Calculated properties

We ran r2SCAN on Fe1 Ni1 Pd1 (I4mm, no. 107) and found that its mean Bader basin volume (Fe) is 10.8 Å³, its mean Bader basin volume (Ni) is 11.7 Å³ and its mean Bader basin volume (Pd) is 15.3 Å³.